compound, space group, method, result
NbMo, Cmmm, DFT (LDA), unit cell volume 64.25 Å³; number of formula units Z 2
Y3TlZn2, P-3m1, PET-OMAD-S (machine-learned potential), unit cell volume 140.1 Å³; number of formula units Z 1; volume per atom 23.36 Å³
CdHg4Se5, R3m, Stillinger-Weber (force field), unit cell volume (hexagonal axes) 841.6 Å³; number of atoms in the cell 30; volume per atom 28.05 Å³
yttrium tetraboride, P4/mbm, DFT-PBEsol, unit cell volume (Z = 4) 199.1 Å³; volume per atom 9.953 Å³
Rb₃Mg₂ZnAs₃, Cmcm, HSE06+D3, unit cell volume 1040 Å³; number of atoms in the cell 36
Hf₁₅RuGe₁₆, Cm, DFT-r2SCAN, unit cell volume (64 atoms) 1155 Å³
rock-salt barium sulphide, -, DFT-PBE, unit cell volume (Z = 4) 272.6 Å³
Zr₂Se₃Te, Cm, PBE+D3(BJ), unit cell volume 306.4 Å³; number of formula units Z 2
Y2PdTe, Cmcm, r2SCAN+rVV10, unit cell volume (16 atoms) 411.0 Å³
YCo₂NiSn₂, P6̄2m, DFT-PBE, unit cell volume (Z = 3) 312.7 Å³
Mg2AsBr, I-42d, HSE06+D3, unit cell volume (Z = 4) 434.4 Å³
Y3GaO6, Cmc21, PBE0, unit cell volume 528.0 Å³; number of atoms in the cell 40; volume per atom 13.20 Å³
CdInSbTe, Pmm2, HSEsol, unit cell volume (Z = 1) 136.6 Å³
Sc6RuP2, P-62m, DFT-PBEsol, unit cell volume 167.2 Å³; number of formula units Z 1
Sc₄C₂SSe, Amm2, DFT-HSE06, unit cell volume 252.1 Å³; number of formula units Z 2
Cu₁₀InPb, Pmmm, MACE-MPA-0 (machine-learned potential), unit cell volume 167.1 Å³; number of formula units Z 1; volume per atom 13.92 Å³
Ce₃Rh₂, R3̄, MACE-MPA-0 (machine-learned potential), unit cell volume (hexagonal axes) 1074 Å³; number of formula units Z 9
TiAl₂, Cmmm, MEAM (force field), unit cell volume (Z = 4) 197.8 Å³
Gd4Te7, P2, DFT-r2SCAN, unit cell volume 339.1 Å³; number of atoms in the cell 11
TiMoGe₄, Pmn2₁, PET-OMAD-S (machine-learned potential), unit cell volume (12 atoms) 189.9 Å³
La2IrPtI, P-6m2, r2SCAN+rVV10, unit cell volume (5 atoms) 143.5 Å³
TiTaMoAl₉, Fmm2, DFT-PBE, unit cell volume 749.2 Å³; number of atoms in the cell 48
Na₄CuPu₃S₈, R3̄m, DFT-r2SCAN, "unit cell volume (hexagonal axes, 48 atoms) 1067 Å³; volume per atom 22.22 Å³"
KLiTa₂O₆, R3m, DFT-PBE, "unit cell volume (hexagonal axes, 30 atoms) 506.7 Å³"
LaBC, I4mm, PET-OMat-S (machine-learned potential), unit cell volume (Z = 2) 112.2 Å³
Y₅Pd₆In₁₁, Cmmm, DFT-r2SCAN, unit cell volume (Z = 2) 968.9 Å³; volume per atom 22.02 Å³
Ti2ZnN, Cmcm, DFT-PBEsol, unit cell volume 197.6 Å³; number of atoms in the cell 16
Si₂CGe, P3m1, DFT-PBE, unit cell volume 185.7 Å³; number of atoms in the cell 12; volume per atom 15.47 Å³
TiIrF₅, Cmmm, r2SCAN+U, unit cell volume 1934 Å³; number of atoms in the cell 112; volume per atom 17.27 Å³
Sr₅C₂Te, Cmmm, DFT-r2SCAN, unit cell volume (16 atoms) 501.0 Å³; volume per atom 31.31 Å³
Sn₃Si, Imm2, SOGGA, unit cell volume (16 atoms) 483.8 Å³
NaBaPt₂P₂, P6̄m2, DFT-PBEsol, unit cell volume (Z = 1) 128.8 Å³